First-principles data

1. BaCaMgO8Si2Sr (P3m1, #156): r²SCAN (remark: signs depend on the cell's orientation) second-harmonic coefficient (d22) -0.14 pm/V, second-harmonic coefficient (d31) -0.11 pm/V, second-harmonic coefficient (d33) -0.08 pm/V
2. FeN2Sr (P-1, #2): r²SCAN shear modulus 26 GPa, Young's modulus 70 GPa
3. BaCl6MgTl2 (R-3, #148): HSE theoretical band gap 5.28 eV
4. Ba2Mn3(SeO3)6 (P21/c): r2SCAN+U electron effective mass 18.00 m_e
5. AgMgGaSe3 (C2221): r2SCAN+rVV10 density 4.87 g/cm³, energy above competing phases 16 meV/atom, cohesive energy 3.51 eV/atom
6. BBe2F2O3Rb (R32, #155): GGA-PBEsol static dielectric constant 5.2
7. B4Ta3V3 (Amm2, #38): r²SCAN volume 11.2 Å³/atom
8. CS2 (R-3c), at 4 GPa: rVV10 lowest optical phonon at the zone centre (negative if imaginary) 30.39 cm⁻¹
9. CuIrNbPt (Pmmm, #47): HSE lowest optical phonon at the zone centre (negative if imaginary) 86.81 cm⁻¹
10. (11-1) M-type lutetium tantalate surface (C2/c, #15), O-terminated, with Lu beneath, from the bulk band edges: HSE surface ionization energy 6.57 eV
11. AuSnY (P6_3mc, #186): HSE06+SOC undoped conductivity over relaxation time (300 K) 48 ×10¹⁸ per Ω m s, undoped conductivity over relaxation time (600 K) 50 ×10¹⁸ per Ω m s, undoped conductivity over relaxation time (900 K) 53 ×10¹⁸ per Ω m s
12. Rb2HgGeSe4 (I-42m), -0.5% biaxial strain in the (100) plane: GGA-PBEsol static dielectric constant 10.3
13. Ag2Ga2S3Te (C2, #5): r²SCAN largest longitudinal e 0.30 C/m², largest longitudinal d 6.1 pC/N, largest shear d 14.4 pC/N, size of hydrostatic d 1.8 pC/N, largest longitudinal g 67.0 mV m/N, largest thickness coupling k2 1.1 %
14. Ag2BaSSe3Si (P1, #1): r2SCAN+rVV10 vibrational free energy (50 K) 27 meV/atom, vibrational free energy (100 K) 21 meV/atom, vibrational free energy (298 K) -43 meV/atom, vibrational free energy (600 K) -198 meV/atom, vibrational free energy (1000 K) -464 meV/atom
15. Ca2YS3 (P-3m1): optB88-vdW lowest optical phonon at the zone centre (negative if imaginary) 119.7 cm⁻¹
16. monoclinic MoO2(100) covered by tetragonal Sn(100), fit 2: r2SCAN+rVV10 work of separation 0.811 J/m², shortest distance across 2.23 Å, contact potential -0.112 eV
17. Ag3AsO6Sr2 (C2/m, #12): HSE formation energy -1.42 eV/atom
18. CoPd5Se12 (C2/m): r2SCAN+rVV10 electrons per atom (filled shells, Co 3d) 7.7, band centre from the Fermi level (filled shells, Co 3d) -1.69 eV, electrons per atom (filled shells, Pd 4d) 8.7, band centre from the Fermi level (filled shells, Pd 4d) -4.09 eV, electrons per atom (filled shells, Se 4p) 4.3, band centre from the Fermi level (filled shells, Se 4p) -3.38 eV
19. rubidium metaarsenite (RbAsO2) (Pbcm, #57): HSE electronic permittivity 2.88, refractive index 1.70, birefringence 0.164, reflectance below the gap 0.067, electronic polarisability 7.32 Å³ per formula unit
20. Cs2MnNp2S6 (C2/m, #12): r2SCAN+rVV10 volume 29.9 Å³/atom
21. B4MnSm (Pbam, #55): r²SCAN largest spin moment within a sphere without 4f moments 2.42 μB, best other order less best altermagnet -3.7 meV per magnetic atom
22. B21H18K (C2, #5), V_B, on the 4c site with fractional coordinates (0.24, 0.19, 0.37): HSE transition level above valence band (+1/0) 1.06 eV, transition level below conduction band (+1/0) 4.36 eV, transition level above valence band (0/-1) 2.70 eV, transition level below conduction band (0/-1) 2.72 eV
23. Ce2RbS8Sb (Cm, #8): r2SCAN+rVV10 formation energy -1.36 eV/atom
24. Co3MgTi2 (P4/mmm, #123): r2SCAN+SOC orbital moments (spins along c, Ti) -0.010 μB